Computed values

Q: What does DFT (r2SCAN) give for Ca₂MnAl₃ (112̄) [C2]?
A: The surface energy σ is 1.0 J m⁻².

Q: What does DFT (LDA) give for Hf₂ZrNbN₄ (112̄0) [R3̄m] (slab thickness = 6.3 Å) (remark: doubtful: it includes the strain energy of another functional's geometry)?
A: The surface energy σ is 3.2 J m⁻².

Q: What does r²SCAN+rVV10 give for EuZn₅ (213̄1) [P6/mmm]?
A: The surface energy σ is 1.3 J m⁻².

Q: What does r²SCAN+rVV10 give for the (12-32) surface of alpha-GeTe [R3m]?
A: The surface energy σ is 0.5 J m⁻².

Q: What does DFT (r2SCAN) give for chalcopyrite-type BeSiP₂ (102)?
A: The surface energy σ is 1.3 J m⁻².

Task: estimate the DFT-PBEsol result for CaPd₄In₂ (100) [P4₂/mnm] (slab thickness = 7.8 Å).
Answer: surface energy σ 1.3 J m⁻²

Task: estimate the DFT (r2SCAN) result for the (100) surface of Sr2GeN2 [P42/mbc] (ending in Ge over N).
Answer: surface energy σ 1.0 J m⁻²

Task: estimate the DFT (r2SCAN) result for the (100) surface of B2 ScMg [Pm-3m].
Answer: surface energy σ 1.1 J m⁻²

Task: estimate the r²SCAN+rVV10 result for Zn₄TlP₃ (0001) [R3̄m].
Answer: surface energy σ 0.3 J m⁻²

Q: What does DFT (r2SCAN) give for ThFe₄B (101̄2) [P6/mmm]?
A: The surface energy σ is 2.2 J m⁻².

Task: estimate the DFT (r2SCAN) result for the (001) surface of MnCuAs (copper manganese arsenide) [Pnma] (Mn-terminated, with As beneath).
Answer: surface energy σ 1.0 J m⁻²

Q: What does DFT (r2SCAN) give for the (10-11) surface of AgScO2 [R-3m] (remark: perhaps lowered by a distortion)?
A: The surface energy σ is 1.0 J m⁻².

Q: What does DFT (r2SCAN) give for the (10-11) surface of Bi2Si3O9 [P63/m] (ending in SiO over O)?
A: The surface energy σ is 0.7 J m⁻².

Q: What does r²SCAN+rVV10 give for ordered MgTe₀.₂₅Se₀.₇₅ (120) [Pmn2₁]?
A: The surface energy σ is 0.5 J m⁻².

Task: estimate the DFT (r2SCAN) result for Cr₂VBO₆ (101) [P1̄].
Answer: surface energy σ 1.9 J m⁻²

Q: What does DFT-PBEsol give for LiRuIn₂ (110) [Fm3̄m]?
A: The surface energy σ is 1.1 J m⁻².

Q: What does DFT (r2SCAN) give for AgAl(SO₄)₂ (110) [C2/m] (terminated by half a plane of O, with S, half a plane of O and 2 O beneath)?
A: The surface energy σ is 0.7 J m⁻².

Task: estimate the hybrid DFT (HSE06) result for the (010) surface of V4Cr3 [Cm] (4.3 Å film) (remark: doubtful: it includes the strain energy of another functional's geometry).
Answer: surface energy σ 3.3 J m⁻²

Q: What does DFT (r2SCAN) give for Ti₂Mn₃Si (101̄0) [P6₃/mmc]?
A: The surface energy σ is 2.3 J m⁻².

Q: What does r²SCAN+rVV10 give for ordered K₂Te₁.₅S₁.₅ (011̄) [P1]?
A: The surface energy σ is 0.3 J m⁻².

Task: estimate the r²SCAN+rVV10 result for the (001) surface of TaSe₃ (tantalum triselenide) [P2₁/m] (Se-terminated, with Se and Se beneath).
Answer: surface energy σ 0.3 J m⁻²

Task: estimate the DFT (r2SCAN) result for LaYPt₂ (010) [Amm2] (slab thickness = 7.6 Å).
Answer: surface energy σ 1.2 J m⁻²

Task: estimate the DFT (r2SCAN) result for β-tellurium(VI) oxide (112̄6).
Answer: surface energy σ 1.3 J m⁻²

Q: What does DFT (r2SCAN) give for LiTiGa₆ (101) [P4/mmm]?
A: The surface energy σ is 0.9 J m⁻².